Crystal	Space group	Theory	Result
Ba2RuO3	Immm	DFT-r2SCAN	cell volume V 210.6 Å³; number of formula units Z 2
CdPbSeTe	R3m	DFT-PBEsol	unit cell volume (hexagonal axes) 422.4 Å³; number of formula units Z 3
RbNbI4Cl2	P-1	PET-OMAD-S (machine-learned potential)	unit cell volume (8 atoms) 282.8 Å³
K2CdThTe2S2	P2/m	r²SCAN+D4	unit cell volume (Z = 1) 254.6 Å³; volume per atom 31.83 Å³
NaCl-type LaBi	-	DFT-PBE	conventional cell volume (8 atoms) 294.8 Å³
ZrSiO4	I-4m2	DFT-PBEsol	volume of the conventional unit cell (Z = 2) 136.6 Å³
Pd3Au3Zn2Ga2Al2	P-3m1	revTPSS	cell volume (Z = 1) 178.2 Å³; volume per atom 14.85 Å³
Cd3V2O8	C2/m	DFT-r2SCAN	cell volume V 343.2 Å³; number of atoms in the cell 26
LaGa6	P4/nbm	PET-OMat-S (machine-learned potential)	volume of the unit cell (Z = 2) 291.4 Å³; volume per atom 20.81 Å³
Cd7S5SeTe	R3m	MACE-MPA-0 (machine-learned potential)	conventional cell volume (hexagonal axes, 42 atoms) 937.1 Å³
MoSi2-type Au2Al	-	r²SCAN+SOC	conventional cell volume (Z = 2) 97.59 Å³
Li2O	Pn-3m	DFT (LDA)	unit cell volume 67.79 Å³; number of formula units Z 2